Task: estimate the DFT (r2SCAN) result for ordered YMg₀.₈Zn₀.₂ in P4/mmm, tetragonal.
Answer: elastic constant (C11) 69.3 GPa, elastic constant (C12) 33.8 GPa, elastic constant (C13) 39.7 GPa, elastic constant (C33) 60.7 GPa, elastic constant (C44) 48.2 GPa and elastic constant (C66) 41.3 GPa

Task: estimate the DFT (r2SCAN) result for Ag2CuTeS4 in I-4.
Answer: states at the Fermi level 0.55 per eV per atom

Task: estimate the r2SCAN with HSE06 band edges result for interstitial nitrogen (Nᵢ) in BGa₇N₈ in Cm, monoclinic (remark: further charges may be stable).
Answer: unpaired electrons (charge +3) 0.00, unpaired electrons (charge +2) 1, unpaired electrons (charge +1) 0.00, unpaired electrons (charge 0) 1, unpaired electrons (charge -1) 0.00 and unpaired electrons (charge -3) 0.00

Q: What does r2SCAN+U and HSE06 give for Ca2MnO3 in P-3m1?
A: The static dielectric constant is 17.

Task: estimate the HISS result for Nb3In in Pm-3n (remark: doubtful: differences from other cells or methods may come from unequal k-meshes, smearings or other settings).
Answer: density of states within about 0.2 eV of the Fermi level 1.191 states/eV per atom

Task: estimate the MS-B86bl result for O₈Si₂SnZr in I4̄, tetragonal (+3% (001) biaxial strain, out-of-plane dimension fixed).
Answer: energy relative to the unstrained cell 28.72 meV/atom and mean in-plane stress, positive in tension 15.20 GPa

Task: estimate the DFT (r2SCAN) result for As₄Ni₂Sr₃Zn₂ in P3̄m1, trigonal.
Answer: states at the Fermi level 0.43 per eV per atom

Task: estimate the DFT (r2SCAN) result for PPt₂ in Cmc2₁, orthorhombic.
Answer: mean interband ε2 from 800 to 2500 nm 34

Task: estimate the DFT (r2SCAN) result for Ga3Ge in P4/mmm.
Answer: resistivity times mean free path along worst axis 6.27 ×10⁻¹⁶ Ω m²

Task: estimate the DFT (r2SCAN) result for EuDy2S4 in Pnma.
Answer: mean Bader charge (Eu) 1.54 e, mean Bader charge (Dy) 1.96 e and mean Bader charge (S) -1.36 e

Q: What does DFT (PBEsol) give for HfO₆Sr₂Ti in P4/mmm, tetragonal (at 2.5 GPa)?
A: The volume is 13 Å³/atom.

Q: What does hybrid DFT (HSE06) give for Fe₄MgO₁₆P₄ in P1̄, triclinic?
A: The sizes of the largest moments within atomic spheres (Fe) is 3.91 μB and the sizes of the largest moments within atomic spheres (O) is 0.11 μB.

Task: estimate the PET-OMat-S (machine-learned potential) result for Al₂CrN₃ in C2/m, monoclinic.
Answer: highest zone-centre vibration of the computed cell 716.8 cm⁻¹

Q: What does DFT (r2SCAN) give for PdPtV in Imm2, orthorhombic?
A: The field gradient Vzz (V) is 3.00 ×10²¹ V/m², the field gradient's asymmetry (V) is 0.55, the quadrupole coupling size (V) is 3.77 MHz, the highest NQR line (V) is 0.782 MHz, the field gradient Vzz (Pd) is 4.26 ×10²¹ V/m² and the field gradient's asymmetry (Pd) is 0.16.

Task: estimate the DFT (r2SCAN) result for Rh3Pt2Ga3 in Immm.
Answer: mean Bader charge (Rh) -0.49 e, mean Bader charge (Pt) -0.38 e and mean Bader charge (Ga) 0.75 e

Task: estimate the r2SCAN+rVV10 result for Mn₃Ni₆Pd₂Pt in C2/m, monoclinic.
Answer: formation energy -0.3 eV/atom